DFT results

r²SCAN+U gives a (1 1 -2)-oriented surface of Y2MgNiO6 (P2_1/c, #14) (on: anion) an adsorption energy of H on an anion of -2.80 eV.